At the MPB, on r²SCAN with the gap of HSE06 level, monoclinic ThSi3O8 (space group C2/m) shows a shortest wavelength with anomalous dispersion in a waveguide of 526 nm.